Computed values

crystal & symmetry & method & result \\
\hline
orthorhombic Cs2Pd2CrS4 & Cmcm & DFT-PBE & volume of the conventional unit cell 1014 Å³; number of formula units Z 4 \\
double perovskite La2MgGeO6 & - & DFT-r2SCAN & volume of the conventional unit cell (hexagonal axes) 351.9 Å³; number of formula units Z 3 \\